DFT results

Sn2Ni2Sr (space group I4/mmm) by r2SCAN -> unit-cell volume 215.1 Å³, number of atoms in the cell 10
MoNa4O4Te (space group P-42m) by r²SCAN+rVV10 -> volume of the conventional unit cell (Z = 1) 224.3 Å³, volume per atom 22.43 Å³
AlScLu2O6 (space group I4/m) by r2SCAN -> unit cell volume 219.2 Å³, number of formula units Z 2, volume per atom 10.96 Å³
CuRh2 (space group P-3m1) by PBEsol -> cell volume V (9 atoms) 116.3 Å³, volume per atom 12.92 Å³
TiPd2Ag4 (space group C2/m) by PBEsol -> unit cell volume 221.0 Å³, number of atoms in the cell 14
ThY5N6 (space group C2/m) by r2SCAN -> cell volume V 363.6 Å³, number of atoms in the cell 24, volume per atom 15.15 Å³
TaSeS (space group P3m1) by r²SCAN+rVV10 -> unit cell volume 62.22 Å³, number of formula units Z 1
Ag2SiTe3 (space group Cc) by PBEsol -> unit cell volume (Z = 4) 704.1 Å³
BiGa2Co4Nb4Sb (space group I-4) by PET-OMat-S (machine-learned potential) -> cell volume V (Z = 2) 409.1 Å³
HgAg2GeTeS3 (space group P1) by r²SCAN+rVV10 -> volume of the unit cell 194.2 Å³, number of atoms in the cell 8, volume per atom 24.27 Å³
Ni2Co2Fe (space group R3m) by MEAM (force field) -> unit cell volume (hexagonal axes, 15 atoms) 167.7 Å³, volume per atom 11.18 Å³
Ti5GaAs2 (space group I4/mcm) by r2SCAN -> cell volume V 502.1 Å³, number of formula units Z 4
GaMn (space group P213) by PBEsol -> unit cell volume 104.1 Å³, number of formula units Z 4, volume per atom 13.01 Å³
Cd2Cs2Cl3Br3 (space group P-6m2) by PBE -> volume of the conventional unit cell 352.8 Å³, number of formula units Z 1, volume per atom 35.28 Å³
ZnSc2O4 (space group R3m) by MACE-MPA-0 (machine-learned potential) -> unit cell volume (hexagonal axes) 264.7 Å³, number of atoms in the cell 21
CdZn2Se3 (space group I212121) by HSE06 -> conventional cell volume 537.2 Å³, number of formula units Z 4, volume per atom 22.38 Å³
InCd2NaSe3S (space group Cm) by r2SCAN -> unit cell volume (16 atoms) 458.6 Å³
NbTiSr2O6 (space group Fm-3m) by PET-MAD-S 1.6 (machine-learned potential) -> cell volume V (Z = 4) 502.5 Å³, volume per atom 12.56 Å³
MoSc11Bi4S24 (space group Pm) by r2SCAN -> unit-cell volume (Z = 1) 834.4 Å³, volume per atom 20.86 Å³
Ru3Nb2Ti (space group P-3m1) by PBEsol -> cell volume V 90.29 Å³, number of formula units Z 1
VLi2KS4 (space group I-42m) by r²SCAN+rVV10 -> volume of the conventional unit cell 351.8 Å³, number of formula units Z 2
TiMoPt2 (space group Pmma) by r2SCAN -> cell volume (Z = 2) 121.8 Å³
In3PAs2 (space group Imm2) by PBEsol -> cell volume 327.2 Å³, number of atoms in the cell 12
Ga2Ni2RuCuTa2 (space group C222) by PBEsol -> unit cell volume (Z = 2) 216.8 Å³, volume per atom 13.55 Å³